DFT results

the study of a defect (r2SCAN+rVV10, against HSE06's band edges) predicts that interstitial H in RbK3Se4 (space group C2) has a defect formation energy at mid-gap under the most favorable growth conditions of 0.78 eV.

the study of a defect (r2SCAN+rVV10, against HSE06's band edges) gives the point defect V_Te in copper aluminum ditelluride (space group I-42d, no. 122) a defect formation energy at mid-gap under the most favorable growth conditions of 2.60 eV.

the study of a defect (r2SCAN+rVV10, against HSE06's band edges) gives interstitial H in Y2MgSe4 (space group Fd-3m) a defect formation energy at mid-gap under the most favorable growth conditions of 1.48 eV.

the study of a defect (r2SCAN, against HSE06's band edges) gives the point defect O_N in perovskite lanthanum tungsten nitride a defect formation energy at mid-gap under the most favorable growth conditions of -0.49 eV.

the study of a defect (r2SCAN, against HSE06's band edges, with one trapped carrier's self-interaction removed) gives the point defect H_i in GeO5S (space group C2/c, no. 15) a defect formation energy at mid-gap under the most favorable growth conditions of 0.09 eV.